First-principles data

crystal & space group & functional & unit cell volume [Å³] & number of formula units Z & volume per atom [Å³] \\
\hline
triclinic Ag2PAsO6 & P-1 & GGA-PBEsol & 240.3 & 2 & 12.01 \\